DFT results

r2SCAN meta-GGA run on Zn2PtO4 [P4322], at 600 K finished: percentage ratio of third-order to harmonic forces under classical thermal sampling = 21, % of heat-carrying phonon scattering from 4ph processes = 10, percentage of κ_lat carried by phonon coherences = 6